First-principles data

CuCrSnS4(001) (Imma, #74), 2 S termination above 2 Sn, from the bulk band edges / HSE06 / surface electron affinity χ 4.7 eV
Al2PAs (Pmn21, #31) / GFN1-xTB (tight binding) / isotropic shear modulus μ (Hill approximation) 33.39 GPa / isotropic Young's modulus in the Voigt–Reuss–Hill (VRH) scheme 86.21 GPa / Poisson's ratio (Voigt–Reuss–Hill average) 0.291 / hardness (Vickers, empirical estimate) 5.041 GPa / polycrystalline P-wave velocity 6.051 km/s / transverse sound velocity vt of the polycrystalline aggregate 3.285 km/s
VFeCo2 (P4/mmm, #123) / r2SCAN / V 3d partial density of states at the Fermi level per eV per V atom 0.49 / Fe 3d partial density of states at the Fermi level per eV per Fe atom 0.38 / Co 3d partial density of states at the Fermi level per eV per Co atom 0.99
α-tin monoselenide, mobile electrons / r2SCAN + spin-orbit coupling (remark: The undoped crystal's own electrons and holes change the coefficient by 10 μV/K or more up to 10¹⁸ per cm³ at 900 K, and the second set's often at heavier doping and lower temperature too. Those values hang on the gap, and on giving electrons and holes the same relaxation time. r2SCAN usually makes a gap too narrow. HSE06 gives these bands a gap of 1.01 eV) / peak τ-scaled power factor σS²/τ at 300 K under the constraint abs(S) ≥ 100 μV K⁻¹ 12 ×10¹⁰ W/(m K² s)
In2Ga4Sn3 (C2/m, #12) / r2SCAN / average Bader volume per In atom 25.2 Å³ / average Bader volume per Ga atom 20.2 Å³ / average Bader volume per Sn atom 27.4 Å³
TiSn9O20 (C2/m), at 300 K / r2SCAN / frequency at which the normalised accumulated lattice thermal conductivity for 100 nm crystallites reaches 50% 117 cm^-1 / frequency at which the normalised accumulated lattice thermal conductivity for 100 nm crystallites reaches 90% 243 cm^-1
LaSc2Au4Zn (R-3m, #166) / r2SCAN / mean atomic volume 21 Å3/atom
GdAg2In(111) (Fm-3m, #225), Gd termination above Ag / r2SCAN / vacuum work function 2.6 eV
C16H26NiO2S4 (P-1, #2) / r2SCAN+rVV10 / E above hull 108 meV atom⁻¹ / cohesive energy Ec 4.42 eV atom⁻¹ / density 1.56 g cm⁻³
Cs6Te2SeS (P3, #143) / PBEsol / mean atomic volume 45 Å3/atom
Cu2ZnSiTeS3 (P1) / r2SCAN+rVV10 / enthalpy of formation -0.5 eV atom⁻¹
NaNi2AtO6 (R3) / r2SCAN+U shifted to the HSE06 gap / calculated absorption onset energy minus bandgap 0.28 eV / direct absorption onset at α = 10 μm⁻¹ 2.25 eV / direct-transition absorption coefficient α(589 nm) 3.3 per μm / ideal solar cell efficiency for a 0.5 μm thick absorber with direct absorption only 22.0 %
TiMnCoPt (Pmmm, #47) / r2SCAN (remark: doubtful: it relaxed to a cell whose proportions differ from the given one's by over 8%) / bulk modulus 161 GPa
P63/mmc Ti2AlC(0001) on R-3m HgIn(10-14) / r2SCAN+rVV10 / ideal work of separation 3.08 J m⁻² / closest atomic contact across the interface 2.84 Å / Φ(Ti2AlC) − Φ(HgIn) 0.59 eV
LiBO2 (I-42d) / r2SCAN / enthalpy of formation -2.6 eV atom⁻¹ [experimental value: LiBO2 (P21/c): formation enthalpy = -1032.2 kJ/mol (298.15 K)]
HfTi2Cr2N5 (R3m, #160) / r2SCAN / mean atomic volume 10 Å3/atom
lutetium scandate (Pnma, #62), mobile electrons / r2SCAN + spin-orbit coupling / absolute Seebeck coefficient S(T = 600 K) at doping level N = 1e+18 cm⁻³ -830 uV/K / absolute Seebeck coefficient S(T = 600 K) at doping level N = 1e+19 cm⁻³ -632 uV/K / absolute Seebeck coefficient S(T = 600 K) at doping level N = 1e+20 cm⁻³ -434 uV/K / absolute Seebeck coefficient S(T = 600 K) at doping level N = 1e+21 cm⁻³ -244 uV/K
Cu5Cr2O10(001) (P-1, #2), O termination above O and Cu / r2SCAN / isotropic part of the surface stress tensor (positive for tension) 0.8 N/m
In5AlP4Sb2 (P3m1, #156), ε_[1-100] = -0.75%, uniaxial / r2SCAN / lowest zone-centre optic mode frequency (negative when imaginary) 26.17 cm^-1
NiRuTeO6 (P-31c, #163) / HSE06 / calculated Eg^dir 1.10 eV
FeCu2Al4 (R-3m), (0001) surface, 19.7 Å film / PBEsol / vacuum work function 4.3 eV
1:2 ordered perovskite barium zinc tantalate / HSE06 / calculated E_gap 5.0 eV
AuIn2 (P4/nmm) / HSE06 / calculated E_gap 0.0 eV [experimental value: AuIn2 (Fm-3m): band gap = 0 eV (a metal, no gap)]
TaAgAl2 (P4/mmm, #123) / r2SCAN / ρ × λ (worst axis) 21.9 ×10⁻¹⁶ Ω m²